formula  theory  remark  result
Zn3P2(001) with a Ba2ZrO4(001) overlayer  r2SCAN+rVV10  -  work of separation (WoS) 1.00 J/m²; minimum distance across the interface d_min 1.94 Å; interface dipole -2.29 eV
R-3m Th3N4(0001) on Cm B4C(010)  r2SCAN+rVV10  -  work of separation (WoS) 3.05 J/m²; minimum distance across the interface d_min 1.49 Å; interface dipole -1.23 eV
Mg(0001) on a Zr-terminated ZrB2(0001) substrate  r2SCAN+rVV10  -  interfacial cleavage energy 2.48 J/m²; work of adhesion Wad (at most 2γ_metal) 1.33 J/m²; angle of contact 0 degrees; interfacial spacing d 2.75 Å
I4/mmm MoSi2(001) on F-43m AlSb(110)  r2SCAN+rVV10  this method failed a lab check: work of separation  work of separation (WoS) 1.37 J/m²
Ir(001) on IrO2(100) (rutile structure)  r2SCAN+rVV10  -  interfacial cleavage energy 3.55 J/m²; work of adhesion Wad (at most 2γ_metal) 3.55 J/m²; angle of contact 90 degrees; interfacial spacing d 1.59 Å
CuInO2(11-20) with a LaMg(110) overlayer  r2SCAN+rVV10  this method failed a lab check: work of separation  work of separation (WoS) 2.86 J/m²
LaSe(100) with a ScPd3(100) overlayer  r2SCAN+rVV10  -  work of separation (WoS) 2.38 J/m²; minimum distance across the interface d_min 2.52 Å; ΔΦ (ScPd3 relative to LaSe) 2.46 eV
P63/mcm Ti5Si3(10-10) on Imma Zn2SnO4(100) [spinel (110)]  r2SCAN+rVV10  this method failed a lab check: work of separation  work of separation (WoS) 3.70 J/m²